Computed values

formula & symmetry & method & result \\
\hline
CdMn$_{3}$S$_{4}$ & I$\bar{4}$2m & r2SCAN meta-GGA & energy gain ΔE of the lowest spin order identified, collinear or noncollinear, vs. the candidate's own order 12.6 meV per magnetic atom; noncollinear stabilization energy with the crystal structure held fixed 14.2 meV per magnetic atom; angle between the nearest non-collinear spins 122 deg; noncollinear stabilization energy relative to the most stable collinear configuration 12.6 meV per magnetic atom; energy lowering from the most stable planar or collinear to a non-coplanar spin structure 0.0 meV per magnetic atom; energy of the FM state above the lowest magnetic order (collinear or noncollinear) 146 meV per magnetic atom \\
TlV5Se8 & Cm & r2SCAN meta-GGA & energy gain ΔE of the lowest spin order identified, collinear or noncollinear, vs. the candidate's own order 0.0 meV per magnetic atom; noncollinear stabilization energy with the crystal structure held fixed 0.0 meV per magnetic atom; noncollinear stabilization energy relative to the most stable collinear configuration 0.0 meV per magnetic atom; energy lowering from the most stable planar or collinear to a non-coplanar spin structure 0.0 meV per magnetic atom; energy of the FM state above the lowest magnetic order (collinear or noncollinear) 0.0 meV per magnetic atom; magnetisation μ₀M with spins free to rotate 0.39 T \\